Simulation summary

Task: estimate the r²SCAN result for LaScAu4In2 (#166).
Answer: per-atom electron population of the occupied La(5d) states 2.3, E_F-referenced center of mass of the occupied La 5d partial DOS -2.60 eV, per-atom electron population of the occupied La(4f) states 0.2, E_F-referenced center of mass of the occupied La 4f partial DOS -2.33 eV, per-atom electron population of the occupied Sc(3d) states 1.9 and E_F-referenced center of mass of the occupied Sc 3d partial DOS -2.72 eV

Task: estimate the r2SCAN+U result for NbVO4 (#14).
Answer: per-atom electron population of the occupied Nb(4d) states 2.5, centre of gravity of the occupied Nb 4d states with respect to the top of the valence band -5.60 eV, per-atom electron population of the occupied V(3d) states 3.1, centre of gravity of the occupied V 3d states with respect to the top of the valence band -2.29 eV, per-atom electron population of the occupied O(2p) states 4.9 and centre of gravity of the occupied O 2p states with respect to the top of the valence band -4.32 eV

Q: What does r²SCAN give for KRaBP2O8 (Cc)?
A: The per-atom electron population of the occupied K(3p) states is 6.0, the centre of gravity of the occupied K 3p states with respect to the top of the valence band is -10.86 eV, the per-atom electron population of the occupied B(2p) states is 1.1, the centre of gravity of the occupied B 2p states with respect to the top of the valence band is -6.71 eV, the per-atom electron population of the occupied P(3p) states is 1.1 and the centre of gravity of the occupied P 3p states with respect to the top of the valence band is -4.84 eV.

Task: estimate the r²SCAN result for WFePt4 (#123).
Answer: per-atom electron population of the occupied W(5d) states 4.9, E_F-referenced center of mass of the occupied W 5d partial DOS -3.50 eV, per-atom electron population of the occupied Fe(3d) states 6.5, E_F-referenced center of mass of the occupied Fe 3d partial DOS -3.57 eV, per-atom electron population of the occupied Pt(5d) states 9.0 and E_F-referenced center of mass of the occupied Pt 5d partial DOS -3.79 eV

Q: What does r²SCAN give for TiTaFe2Ir2Al2 (#115)?
A: The per-atom electron population of the occupied Ti(3d) states is 2.8, the E_F-referenced center of mass of the occupied Ti 3d partial DOS is -2.65 eV, the per-atom electron population of the occupied Ta(5d) states is 3.9, the E_F-referenced center of mass of the occupied Ta 5d partial DOS is -3.64 eV, the per-atom electron population of the occupied Fe(3d) states is 7.0 and the E_F-referenced center of mass of the occupied Fe 3d partial DOS is -1.70 eV.

Task: estimate the r2SCAN+rVV10 result for CsLiAgCl3 (Cmcm).
Answer: per-atom electron population of the occupied Cs(5p) states 6.0, centre of gravity of the occupied Cs 5p states with respect to the top of the valence band -7.52 eV, per-atom electron population of the occupied Ag(4d) states 9.9, centre of gravity of the occupied Ag 4d states with respect to the top of the valence band -1.98 eV, per-atom electron population of the occupied Cl(3p) states 5.7 and centre of gravity of the occupied Cl 3p states with respect to the top of the valence band -2.59 eV

Task: estimate the r²SCAN result for CrMnIrGa (F-43m).
Answer: per-atom electron population of the occupied Ga(4s) states 1.2, E_F-referenced center of mass of the occupied Ga 4s partial DOS -7.62 eV, per-atom electron population of the occupied Ga(4p) states 2.6 and E_F-referenced center of mass of the occupied Ga 4p partial DOS -4.02 eV

Task: estimate the r²SCAN result for Cu4(PO4)3 (C2/c).
Answer: per-atom electron population of the occupied Cu(3d) states 9.1, E_F-referenced center of mass of the occupied Cu 3d partial DOS -2.80 eV, per-atom electron population of the occupied P(3p) states 1.0, E_F-referenced center of mass of the occupied P 3p partial DOS -6.12 eV, per-atom electron population of the occupied O(2p) states 5.1 and E_F-referenced center of mass of the occupied O 2p partial DOS -4.05 eV

Task: estimate the r2SCAN+rVV10 result for HgPtCl6 (#15).
Answer: per-atom electron population of the occupied Hg(5d) states 10, centre of gravity of the occupied Hg 5d states with respect to the top of the valence band -5.33 eV, per-atom electron population of the occupied Pt(5d) states 8.0, centre of gravity of the occupied Pt 5d states with respect to the top of the valence band -3.58 eV, per-atom electron population of the occupied Cl(3p) states 5.4 and centre of gravity of the occupied Cl 3p states with respect to the top of the valence band -2.07 eV

Q: What does r²SCAN give for AcTiAsO2 (Cmcm)?
A: The per-atom electron population of the occupied Ac(6d) states is 1.3, the E_F-referenced center of mass of the occupied Ac 6d partial DOS is -4.12 eV, the per-atom electron population of the occupied Ac(5f) states is 0.5, the E_F-referenced center of mass of the occupied Ac 5f partial DOS is -3.53 eV, the per-atom electron population of the occupied Ti(3d) states is 2.4 and the E_F-referenced center of mass of the occupied Ti 3d partial DOS is -3.24 eV.

Task: estimate the r2SCAN+U result for Y-114 (#36).
Answer: per-atom electron population of the occupied Ba(5p) states 5.9, centre of gravity of the occupied Ba 5p states with respect to the top of the valence band -12.19 eV, per-atom electron population of the occupied Y(4d) states 1.2, centre of gravity of the occupied Y 4d states with respect to the top of the valence band -3.52 eV, per-atom electron population of the occupied Co(3d) states 7.1 and centre of gravity of the occupied Co 3d states with respect to the top of the valence band -3.16 eV

Q: What does r²SCAN give for LaPuCd2Sb2O2 (#99)?
A: The per-atom electron population of the occupied Sb(5p) states is 4.2, the centre of gravity of the occupied Sb 5p states with respect to the top of the valence band is -2.48 eV, the per-atom electron population of the occupied O(2p) states is 4.7 and the centre of gravity of the occupied O 2p states with respect to the top of the valence band is -4.63 eV.

Task: estimate the r²SCAN result for TiV2As3 (#26).
Answer: per-atom electron population of the occupied As(4p) states 3.8 and E_F-referenced center of mass of the occupied As 4p partial DOS -3.53 eV

Q: What does r²SCAN give for Mo6Ni6C (#227)?
A: The per-atom electron population of the occupied Mo(4d) states is 5.2, the E_F-referenced center of mass of the occupied Mo 4d partial DOS is -2.89 eV, the per-atom electron population of the occupied Ni(3d) states is 8.8, the E_F-referenced center of mass of the occupied Ni 3d partial DOS is -2.38 eV, the per-atom electron population of the occupied C(2p) states is 3.2 and the E_F-referenced center of mass of the occupied C 2p partial DOS is -4.84 eV.

Q: What does r²SCAN give for YV6Sn2Ge4 (#191)?
A: The per-atom electron population of the occupied Y(4d) states is 2.4, the E_F-referenced center of mass of the occupied Y 4d partial DOS is -2.37 eV, the per-atom electron population of the occupied V(3d) states is 4.0, the E_F-referenced center of mass of the occupied V 3d partial DOS is -1.51 eV, the per-atom electron population of the occupied Sn(5s) states is 1.3 and the E_F-referenced center of mass of the occupied Sn 5s partial DOS is -7.56 eV.

Q: What does r2SCAN+rVV10 give for KCeCuTe3 (Cmcm)?
A: The per-atom electron population of the occupied K(3p) states is 6.0, the centre of gravity of the occupied K 3p states with respect to the top of the valence band is -13.85 eV, the per-atom electron population of the occupied Ce(5d) states is 2.3, the per-atom electron population of the occupied Ce(4f) states is 1.1, the centre of gravity of the occupied Ce 4f states with respect to the top of the valence band is -0.61 eV and the per-atom electron population of the occupied Cu(3d) states is 9.8.

Q: What does r²SCAN give for Cu3Ag2Au4 (#12)?
A: The per-atom electron population of the occupied Cu(3d) states is 9.8, the E_F-referenced center of mass of the occupied Cu 3d partial DOS is -2.43 eV, the per-atom electron population of the occupied Ag(4d) states is 9.9, the E_F-referenced center of mass of the occupied Ag 4d partial DOS is -4.84 eV, the per-atom electron population of the occupied Au(5d) states is 9.8 and the E_F-referenced center of mass of the occupied Au 5d partial DOS is -4.62 eV.

Q: What does r2SCAN+U give for CsPuIrO6 (#12)?
A: The per-atom electron population of the occupied Ir(5d) states is 6.1, the E_F-referenced center of mass of the occupied Ir 5d partial DOS is -4.89 eV, the per-atom electron population of the occupied O(2p) states is 4.7 and the E_F-referenced center of mass of the occupied O 2p partial DOS is -3.42 eV.

Task: estimate the r2SCAN+rVV10 result for Au3ZrTe4 (#215).
Answer: per-atom electron population of the occupied Te(5p) states 4.3 and E_F-referenced center of mass of the occupied Te 5p partial DOS -2.78 eV

Q: What does r²SCAN give for stannite-type Cu2CoGeSe4?
A: The per-atom electron population of the occupied Ge(4p) states is 2.2, the per-atom electron population of the occupied Se(4p) states is 4.7 and the centre of gravity of the occupied Se 4p states with respect to the top of the valence band is -3.82 eV.

Task: estimate the r²SCAN result for TlGeRuO6 (#149).
Answer: per-atom electron population of the occupied Tl(6s) states 0.8, centre of gravity of the occupied Tl 6s states with respect to the top of the valence band -5.90 eV, per-atom electron population of the occupied Tl(6p) states 0.7, centre of gravity of the occupied Tl 6p states with respect to the top of the valence band -4.05 eV, per-atom electron population of the occupied Ge(4s) states 0.6 and centre of gravity of the occupied Ge 4s states with respect to the top of the valence band -7.64 eV

Q: What does r2SCAN+rVV10 give for CsInPuSe3 (#11)?
A: The per-atom electron population of the occupied Cs(5p) states is 6.0, the E_F-referenced center of mass of the occupied Cs 5p partial DOS is -9.06 eV, the per-atom electron population of the occupied In(5s) states is 1.2, the E_F-referenced center of mass of the occupied In 5s partial DOS is -5.08 eV, the per-atom electron population of the occupied In(5p) states is 1.7 and the per-atom electron population of the occupied Pu(6d) states is 2.1.

Task: estimate the r2SCAN+rVV10 result for Cm2TeI2 (#166).
Answer: number of electrons in occupied 6d states per curium atom 2.3, number of electrons in occupied 5f states per curium atom 7.2, centroid of the occupied Cm 5f PDOS (E_F = 0) -4.49 eV, per-atom electron population of the occupied Te(5s) states 1.5, E_F-referenced center of mass of the occupied Te 5s partial DOS -12.86 eV and per-atom electron population of the occupied Te(5p) states 4.2

Q: What does r²SCAN give for Ta2Pd8Ga (#71)?
A: The per-atom electron population of the occupied Ga(4p) states is 2.3 and the E_F-referenced center of mass of the occupied Ga 4p partial DOS is -3.57 eV.

Q: What does r2SCAN+rVV10 give for CuHgSBr (#51)?
A: The per-atom electron population of the occupied Cu(3d) states is 9.8, the centre of gravity of the occupied Cu 3d states with respect to the top of the valence band is -1.48 eV, the per-atom electron population of the occupied Hg(5d) states is 9.9, the centre of gravity of the occupied Hg 5d states with respect to the top of the valence band is -7.33 eV, the per-atom electron population of the occupied S(3p) states is 4.8 and the centre of gravity of the occupied S 3p states with respect to the top of the valence band is -4.35 eV.

Task: estimate the r²SCAN result for Sc4Ni2RuIn (#166).
Answer: per-atom electron population of the occupied Sc(3d) states 1.9, E_F-referenced center of mass of the occupied Sc 3d partial DOS -1.99 eV, per-atom electron population of the occupied Ni(3d) states 8.8, E_F-referenced center of mass of the occupied Ni 3d partial DOS -1.98 eV, per-atom electron population of the occupied Ru(4d) states 7.6 and E_F-referenced center of mass of the occupied Ru 4d partial DOS -2.22 eV

Task: estimate the r²SCAN result for Pd7SnBi2As2 (I4/mmm).
Answer: per-atom electron population of the occupied Bi(6s) states 1.8, E_F-referenced center of mass of the occupied Bi 6s partial DOS -10.93 eV, per-atom electron population of the occupied Bi(6p) states 3.0, E_F-referenced center of mass of the occupied Bi 6p partial DOS -3.06 eV, per-atom electron population of the occupied As(4s) states 1.7 and E_F-referenced center of mass of the occupied As 4s partial DOS -11.55 eV

Task: estimate the r²SCAN result for niobium arsenide (#187).
Answer: per-atom electron population of the occupied Nb(4d) states 4.3, E_F-referenced center of mass of the occupied Nb 4d partial DOS -2.47 eV, per-atom electron population of the occupied As(4s) states 1.5, E_F-referenced center of mass of the occupied As 4s partial DOS -11.48 eV, per-atom electron population of the occupied As(4p) states 3.5 and E_F-referenced center of mass of the occupied As 4p partial DOS -3.64 eV

Q: What does r2SCAN+rVV10 give for BaAg2IrBr8 (#2)?
A: The per-atom electron population of the occupied Br(4p) states is 5.4 and the E_F-referenced center of mass of the occupied Br 4p partial DOS is -2.59 eV.

Task: estimate the r²SCAN result for Zr6In2C (#123).
Answer: per-atom electron population of the occupied C(2p) states 3.3 and E_F-referenced center of mass of the occupied C 2p partial DOS -3.55 eV

Task: estimate the r2SCAN+rVV10 result for C10H12BrNO4 (#2).
Answer: per-atom electron population of the occupied N(2p) states 2.0, centre of gravity of the occupied N 2p states with respect to the top of the valence band -7.24 eV, per-atom electron population of the occupied Br(4p) states 5.1 and centre of gravity of the occupied Br 4p states with respect to the top of the valence band -1.24 eV

Q: What does r2SCAN+U+rVV10 give for Cs2CaMnCl6 (Fm-3m)?
A: The per-atom electron population of the occupied Cs(5p) states is 6.0, the centre of gravity of the occupied Cs 5p states with respect to the top of the valence band is -6.32 eV, the per-atom electron population of the occupied Mn(3d) states is 5.2, the centre of gravity of the occupied Mn 3d states with respect to the top of the valence band is -2.40 eV, the per-atom electron population of the occupied Cl(3p) states is 5.7 and the centre of gravity of the occupied Cl 3p states with respect to the top of the valence band is -1.68 eV.